compound & space group & method & result \\
\hline
MgCd2S3 & I-4m2 & DFT-PBE & unit-cell volume 306.4 Å³; number of formula units Z 2 \\
Re$_8$Ge & No. 139 & r2SCAN+rVV10 & unit-cell volume 264.8 Å³; number of atoms in the cell 18; volume per atom 14.71 Å³ \\
lead(IV) sulfide (PbS$_2$) & No. 137 & LDA+SOC & unit-cell volume 146.7 Å³; number of formula units Z 2; volume per atom 24.45 Å³ \\
Ga$_2$Al$_3$P$_5$ & No. 119 & PET-OMat-S+D3(BJ) (machine-learned potential) & unit-cell volume 404.4 Å³; number of formula units Z 2 \\
TaAu$_2$ & No. 11 & hybrid DFT (HSE06) & unit-cell volume 103.9 Å³; number of formula units Z 2; volume per atom 17.32 Å³ \\
LaTaSi$_3$ & No. 194 & DFT (r2SCAN) & unit-cell volume 193.9 Å³; number of atoms in the cell 10; volume per atom 19.39 Å³ \\
Pb$_2$SnTiO$_6$ & No. 123 & PET-MAD-S 1.6+D3(BJ) (machine-learned potential) & unit-cell volume (10 atoms) 127.8 Å³ \\
Dy$_3$Ni$_2$Sn$_3$ & No. 63 & DFT-PBE & unit-cell volume 710.7 Å³; number of formula units Z 4; volume per atom 22.21 Å³ \\